Computed values

| Compound | Symmetry | Functional | Result |
|---|---|---|---|
| LaSiAsO₆ | P-6c2 | r2SCAN meta-GGA | unit cell volume 209.5 Å³; number of atoms in the cell 18 |
| anatase-type ZrO2 | I41/amd | SCAN | unit cell volume (12 atoms) 171.7 Å³; volume per atom 14.31 Å³ |
| FeCo₃B₂ (iron cobalt boride) | Fmm2 | MACE-MPA-0 (machine-learned potential) | unit cell volume 209.5 Å³; number of atoms in the cell 24; volume per atom 8.731 Å³ |
| rhombohedral Sb | R-3m | PET-OMAD-S (machine-learned potential) | unit cell volume (hexagonal axes) 178.6 Å³; number of atoms in the cell 6 |